{"compound": "Au7InAl2", "space_group": "I4/mmm, No. 139", "method": "r²SCAN", "energy above hull [meV/atom]": 11, "cohesive energy [eV/atom]": 3.60, "states at Fermi level [per eV per atom]": 0.25, "unenhanced Sommerfeld coefficient [mJ/(mol K²)]": 5.8, "density [g/cm³]": 13.98, "formation energy with spin-orbit coupling [eV/atom]": -0.256}
{"compound": "Ba2AuSb3", "space_group": "Fmmm, No. 69", "method": "r2SCAN+rVV10", "energy above hull [meV/atom]": 87, "cohesive energy [eV/atom]": 3.67, "states at Fermi level [per eV per atom]": 0.31, "unenhanced Sommerfeld coefficient [mJ/(mol K²)]": 4.44, "density [g/cm³]": 6.86, "formation energy with spin-orbit coupling [eV/atom]": -0.899}
{"compound": "Y2CoRhGa", "space_group": "Imm2, No. 44", "method": "r²SCAN", "energy above hull [meV/atom]": 67, "cohesive energy [eV/atom]": 4.85, "states at Fermi level [per eV per atom]": 0.55, "unenhanced Sommerfeld coefficient [mJ/(mol K²)]": 6.50, "density [g/cm³]": 7.05}
{"compound": "Ga3Si6P3N16", "space_group": "P1, No. 1", "method": "r2SCAN, quasi-harmonic to first order, at constant pressure, with the electrons' part, if any", "heat capacity at constant pressure at 300 K by r2SCAN [J/(mol K)]": 392}
{"compound": "CaPt2GaSn", "space_group": "P4/nmm, No. 129", "method": "r²SCAN", "energy above hull [meV/atom]": 56, "cohesive energy [eV/atom]": 4.75, "states at Fermi level [per eV per atom]": 0.56, "unenhanced Sommerfeld coefficient [mJ/(mol K²)]": 6.60, "density [g/cm³]": 10.04, "formation energy with spin-orbit coupling [eV/atom]": -0.819}
{"compound": "Cu3V(PO4)4", "space_group": "Pm, No. 6", "method": "r²SCAN", "energy above hull [meV/atom]": 86, "cohesive energy [eV/atom]": 5.01, "states at Fermi level [per eV per atom]": 0.07, "unenhanced Sommerfeld coefficient [mJ/(mol K²)]": 3.8, "density [g/cm³]": 3.87}
{"compound": "Ba3GeCl2", "space_group": "C2/c, No. 15", "method": "r2SCAN+rVV10", "energy above hull [meV/atom]": 19, "cohesive energy [eV/atom]": 4.05, "states at Fermi level [per eV per atom]": 0.10, "unenhanced Sommerfeld coefficient [mJ/(mol K²)]": 1.50, "density [g/cm³]": 4.32}
{"compound": "Pr8Ni4O17", "space_group": "C2", "system": "element: O", "method": "r2SCAN+U, harmonic, at constant volume", "harmonic heat capacity at 298 K by r2SCAN+U [J/(mol K)]": 597}
{"compound": "RbHgSnTe3", "space_group": "Cmcm, No. 63", "method": "r2SCAN+rVV10", "energy above hull [meV/atom]": 50, "cohesive energy [eV/atom]": 2.59, "states at Fermi level [per eV per atom]": 0.40, "unenhanced Sommerfeld coefficient [mJ/(mol K²)]": 5.64, "density [g/cm³]": 6.35, "formation energy with spin-orbit coupling [eV/atom]": -0.498}
{"compound": "Sr2Pd", "space_group": "Pnma, No. 62", "method": "r²SCAN", "energy above hull [meV/atom]": 51, "cohesive energy [eV/atom]": 2.97, "states at Fermi level [per eV per atom]": 0.38, "unenhanced Sommerfeld coefficient [mJ/(mol K²)]": 2.67, "density [g/cm³]": 4.77}
{"compound": "TaPd5Cu2", "space_group": "I4/mmm, No. 139", "method": "r²SCAN", "vibrational entropy (50 K) [J/(mol K)]": 26.4, "vibrational entropy (100 K) [J/(mol K)]": 96.0, "vibrational entropy (200 K) [J/(mol K)]": 208.8, "vibrational entropy (298 K) [J/(mol K)]": 283.2, "vibrational entropy (600 K) [J/(mol K)]": 419.2, "vibrational entropy (1000 K) [J/(mol K)]": 520.8}
{"compound": "CaPd2Sb2", "space_group": "I4/mmm", "method": "r²SCAN", "energy above hull [meV/atom]": 48, "cohesive energy [eV/atom]": 3.81, "states at Fermi level [per eV per atom]": 0.35, "unenhanced Sommerfeld coefficient [mJ/(mol K²)]": 4.10, "density [g/cm³]": 7.21, "formation energy with spin-orbit coupling [eV/atom]": -0.725}
{"compound": "Sr4RhAg3", "space_group": "R-3m, No. 166", "method": "PBEsol+DMFT", "electronic heat capacity coefficient γ [mJ/(mol K²)]": 9.760}
{"compound": "V5Cr4Zn", "space_group": "P4/mmm", "method": "r²SCAN", "energy above hull [meV/atom]": 43, "cohesive energy [eV/atom]": 3.85, "states at Fermi level [per eV per atom]": 0.83, "unenhanced Sommerfeld coefficient [mJ/(mol K²)]": 19.6, "density [g/cm³]": 6.77}
{"compound": "LiBeSb", "space_group": "P63mc, No. 186", "method": "r²SCAN", "isochoric heat capacity (50 K) [J/(mol K)]": 12.9, "isochoric heat capacity (100 K) [J/(mol K)]": 31.5, "isochoric heat capacity (200 K) [J/(mol K)]": 54.3, "isochoric heat capacity (298 K) [J/(mol K)]": 63.9, "isochoric heat capacity (600 K) [J/(mol K)]": 71.7, "isochoric heat capacity (1000 K) [J/(mol K)]": 73.8}
{"compound": "CrMnGaC", "space_group": "P63mc", "method": "r²SCAN", "energy above hull [meV/atom]": 14, "cohesive energy [eV/atom]": 4.42, "states at Fermi level [per eV per atom]": 0.26, "unenhanced Sommerfeld coefficient [mJ/(mol K²)]": 2.44, "density [g/cm³]": 6.78}